We ran r²SCAN on Fe2MoNi in I-4m2, No. 119 and found that its states at the Fermi level is 0.59 per eV per atom.

We ran GGA-PBEsol on As2Sc5Se2 in Cmce, No. 64 and found that its density of states within about 0.4 eV of the Fermi level is 0.728 states/eV per atom.

When Co2Ge4Tb3 in C2/m, No. 12 is calculated with r²SCAN (remark: metallic, and in good metals electrons carry most of the heat), the bulk over shear modulus is 1.63, the longitudinal sound speed is 4.54 km/s, the transverse sound speed is 2.64 km/s, the mean sound speed is 2.93 km/s, the Debye temperature is 327 K and the minimum lattice thermal conductivity is 0.77 W/(m K).

When K3PuO4(OH)2·2H2O in P21/c, No. 14 is calculated with HSE, the calculated band gap is 3.3 eV.

When ordered Ba0.5Sr0.5MgBi2 in I4mm, No. 107 is calculated with r²SCAN+rVV10, the field gradient Vzz (Ba) is 0.51 ×10²¹ V/m², the field gradient's asymmetry (Ba) is 0.00, the quadrupole coupling size (Ba) is 2.91 MHz, the highest NQR line (Ba) is 1.45 MHz, the field gradient Vzz (Sr) is 0.68 ×10²¹ V/m² and the field gradient's asymmetry (Sr) is 0.00.

We ran r²SCAN + SOC on electrons in CaSn4Te5 in I4/mmm (remark: The undoped crystal's own electrons and holes change the coefficient by 10 μV/K or more up to 10¹⁹ per cm³ at 600 K and up to 10²⁰ at 900 K, and the second set's often at heavier doping and lower temperature too. Those values, of which some even have their sign reversed, hang on the gap, and on giving electrons and holes the same relaxation time. r2SCAN usually makes a gap too narrow. HSE06 gives these bands a gap of 0.32 eV) and found that its highest power factor over relaxation time (with a coefficient of at least 100 microvolt per K, 300 K) is 6.3 ×10¹⁰ W/(m K² s).

We ran r²SCAN+rVV10 shifted to the HSE06 gap on LiBaLaS3 in Pnma and found that its calculated onset above band gap is 0.52 eV, its onset of direct absorption at 10 per μm is 3.81 eV, its direct absorption at 589 nm is 0.00 per μm and its efficiency of an ideal solar cell 0.5 μm thick by direct absorption is 2.9 %.

We ran r²SCAN on AgO6TeTi in C2/c, No. 15 and found that its distance to the next valence band of its spin is 0.00 eV.

We ran r²SCAN on Ca5N6Ti2 in C2/c, No. 15 and found that its volume is 16 Å³/atom.

We ran r²SCAN+rVV10 shifted to the HSE06 gap on Ac2Br8Pb in C2/m, No. 12 and found that its refractive index at long wavelengths is 2.02, its electronic permittivity is 4.09, its refractive index at 589 nm is 2.09, its birefringence at long wavelengths is 0.117, its birefringence at 589 nm is 0.132 and its Abbe number is 23.

When lanthanum tungsten nitride in P4mm, No. 99 is calculated with r²SCAN, the states at the Fermi level is 0.059 per eV per atom.

We ran r²SCAN on CsO3RbSe in P-3m1, No. 164 and found that its field gradient Vzz (O) is 13.4 ×10²¹ V/m², its field gradient's asymmetry (O) is 0.07, its quadrupole coupling size (O) is 8.32 MHz and its highest NQR line (O) is 2.49 MHz.

When CdNa2Se2 in P3m1, No. 156 is calculated with r²SCAN + SOC, the valence split off energy is 0.34 eV, the valence spin splitting is 0.00 meV, the conduction spin splitting is 0.00 meV and the conduction spin splitting coefficient α is 0.07 eV Å.

We ran r²SCAN+rVV10 on H7NaO16S4 in P1, No. 1 and found that its volume is 11 Å³/atom.

We ran r²SCAN on AgSn3Y in Pbcm, No. 57 and found that its field gradient Vzz (Y) is -0.76 ×10²¹ V/m², its field gradient's asymmetry (Y) is 0.49, its field gradient Vzz (Ag) is -2.57 ×10²¹ V/m² and its field gradient's asymmetry (Ag) is 0.52.

When InTiNbO6 in P-31c is calculated with r²SCAN, the energy above hull is 43 meV/atom, the cohesive energy is 6.13 eV/atom and the density is 5.58 g/cm³.

When Ti4VPd3 in P4/mmm is calculated with r²SCAN, the elastic constant (C11) is 190 GPa, the elastic constant (C12) is 101 GPa, the elastic constant (C13) is 158 GPa, the elastic constant (C33) is 172 GPa, the elastic constant (C44) is 73.8 GPa and the elastic constant (C66) is 47.4 GPa.

We ran r²SCAN on the (110) face of Al2BaN4O4Si3 in Cmc21, No. 36 (Ba termination above N, from the bulk band edges) and found that its surface electron affinity is 0.8 eV.

We ran r²SCAN+rVV10 on C22H24CuN6O10 in P-1, No. 2 and found that its hole mass (at 7° from b) is 16 m_e.

When a Ge dopant on an Al site in amorphous AlMgO (atomic ratio Al:Mg:O = 28.6:14.3:57.1) (site-to-site average) is calculated with HSE (remark: this method missed its lab check; a learned potential made the glass), the vertical level above valence band (charge 0 to +1) is 1.52 eV, the vertical level below conduction band (charge 0 to +1) is 3.65 eV, the vertical level above valence band (charge -1 to 0) is 1.11 eV and the vertical level below conduction band (charge -1 to 0) is 4.07 eV.

We ran r²SCAN+U on InNi2O4 in Fd-3m, No. 227 and found that its magnetic moment is 0.4 μB/atom.

We ran r²SCAN with HSE06 band edges on a N dopant on an O site in gallium sesquioxide in Pbcn, No. 60 (8d (0.15, 0.39, 0.4), at the defect's most favourable chemical potentials) (remark: further charges may be stable) and found that its formation energy with Fermi level at valence band top (charge +3) is -1.13 eV, its formation energy with Fermi level at valence band top (charge +2) is 0.10 eV, its formation energy with Fermi level at valence band top (charge +1) is 1.47 eV, its formation energy with Fermi level at valence band top (charge 0) is 3.10 eV and its formation energy with Fermi level at valence band top (charge -1) is 5.42 eV.

When HfS6Se2Sn3 in R-3m, No. 166 is calculated with BLYP (remark: doubtful: it includes the strain energy of another functional's geometry), the formation energy is -0.6 eV/atom.

We ran r²SCAN with HSE06 band edges on a vacancy on the N sublattice in AlNO2Zn2 in Cmc21, No. 36 (Δμ from equilibrium with the host's decomposition products) (remark: further charges may be stable) and found that its formation energy with Fermi level in mid gap is 2.39 eV.